First-principles data

When cubic SnNiSe in P2₁3 is calculated with DFT-r2SCAN, the C11 is 186 GPa, the C12 is 54.1 GPa and the C44 is 48.2 GPa. When orthorhombic Sn₄Pt₄La₃ in Immm is calculated with DFT-r2SCAN, the ħω_p (intraband, unscreened) is 3.11 eV, the lowest unscreened intraband plasma energy over electric-field directions is 2.54 eV, the lowest plasmon energy ħω_pl is 12.94 eV, the solar absorptance α_s (opaque) is 45 %, the light transmittance τ_v of a 10 nm layer is 26 % and the spectral width of the indefinite-permittivity range is 0.00 eV. We ran DFT-PBEsol on monoclinic Pb₅S₂SeTe₂ in C2/m and found that its lowest zone-center optical phonon frequency (negative if imaginary) is 30.23 cm-1. We ran r2SCAN+rVV10 on Cmcm ZrSi2(010) on Cmcm Gd3NbO7(010) and found that its smallest cross-interface atomic separation is 1.62 Å and its interface dipole potential step ΔV is 0.92 eV. We ran r2SCAN + SOC on ZnTe and found that its spin-orbit splitting energy Δ_0 of the valence band is 0.87 eV, its VB spin splitting is 0.00 meV and its energy separation of the spin-split conduction bands is 0.00 meV. When orthorhombic Zr₄HgSr₂₃O₃₂ in Cmmm is calculated with PBE0, the crystallographic density D_x is 4.97 g/cm^3. When ThSe(100) [Fm3̄m] grown on Bi(011̄2) [R3̄m] is calculated with r2SCAN+rVV10, the separation work is 0.87 J/m², the smallest cross-interface atomic separation is 3.26 Å and the ΔΦ (ThSe relative to Bi) is -1.26 eV. When hexagonal TlZnGd(101̄2) in P6₃/mmc (top layer ZnTl, then 2 Gd) is calculated with DFT-r2SCAN, the sphere-integrated magnetisation of the outermost gadolinium atoms is 7.20 μ_B. When an ultrathin sheet of InSbGeTe₄ is calculated with HSE06@PBE, the computed E_gap is 0.7 eV. When monoclinic C₄H₅N₂O₃P in P2₁/c (at 4 GPa) is calculated with DFT-r2SCAN (remark: doubtful), the hole effective mass (harmonic mean over directions) is 2.480 mₑ. When orthorhombic Al₅Pt₃Sc₂ in Cmc2₁ is calculated with DFT-r2SCAN, the bulk modulus K is 133 GPa. We ran r2SCAN shifted to the HSE06 gap on K3CmSb2O6 in P-3m1 and found that its direct optical absorption onset E_onset at 1 μm⁻¹ is 3.95 eV, its computed excess of the optical onset over the energy gap is 0.40 eV, its direct optical absorption onset E_onset at 10 μm⁻¹ is 4.18 eV, its direct contribution to the absorption coefficient at 589 nm is 0.00 per μm and its theoretical maximum power conversion efficiency of a 0.5 μm thick solar cell from direct absorption is 0.0 %.